Simulation summary

Calculations on Na2O2 (P6_3/mmc) with r2SCAN yield a net moment per formula unit of 0.00 μB. Calculations on RbNiCoCl6 (P312) with r2SCAN+U+rVV10 yield a net moment per formula unit of 2.00 μB.